CaInNpCl6 in P-31c by r2SCAN+U => magnetisation 0.16 T